Compound & Symmetry & Method & Onset of direct absorption at 1 per μm [eV] & Calculated onset above band gap [eV] & Onset of direct absorption at 10 per μm [eV] & Direct absorption at 589 nm [per μm] & Efficiency of an ideal solar cell 0.5 μm thick by direct absorption [%] \\
\hline
orthorhombic BeAgSrF5 & Cmcm & r2SCAN shifted to the HSE06 gap & 6.10 & 1.81 & 7.83 & 0.00 & 0.0 \\
tetragonal TcTl2ClF5 & I4mm & r2SCAN shifted to the HSE06 gap & 3.94 & 0.07 & 5.07 & 0.00 & 0.0 \\
tetragonal BaAtF & P4/nmm & r2SCAN+rVV10 shifted to the HSE06 gap & 4.81 & 0.23 & 5.38 & 0.00 & 0.0 \\
orthorhombic AgTl2CsBr4 & Cmcm & r2SCAN+rVV10 shifted to the HSE06 gap & 3.38 & 0.08 & 4.05 & 0.00 & 1.6 \\
triclinic RbYSeO3Cl2 & P-1 & r2SCAN shifted to the HSE06 gap & 6.03 & 0.09 & 6.47 & 0.00 & 0.0 \\
triclinic C14H18Co2N2O14 & P-1 & r2SCAN+U+rVV10 shifted to the HSE06 gap & 3.89 & 0.01 & 4.16 & 0.00 & 0.1 \\
Li3PdGa3O8 & R-3m & r2SCAN shifted to the HSE06 gap & 4.37 & 0.71 & 4.75 & 0.00 & 0.0 \\
La4B6O15 & C2/c & r2SCAN shifted to the HSE06 gap & 6.75 & 0.23 & 7.01 & 0.00 & 0.0 \\